DFT results

Compound & Space group & Functional & Result \\
\hline
scandium nickel iridium silicide (Sc$_2$NiIr$_3$Si$_4$) & P$\bar{4}$m2, No. 115 & r²SCAN & states at the Fermi level per eV per atom of its element (Sc 3d) 0.62; states at the Fermi level per eV per atom of its element (Ni 3d) 0.31; states at the Fermi level per eV per atom of its element (Ir 5d) 0.31; states at the Fermi level per eV per atom of its element (Si 3p) 0.23 \\
intermetallic Pd$_5$In$_6$ & Immm, No. 71 & r²SCAN & states at the Fermi level per eV per atom of its element (Pd 4d) 0.18; states at the Fermi level per eV per atom of its element (In 5s) 0.066; states at the Fermi level per eV per atom of its element (In 5p) 0.28 \\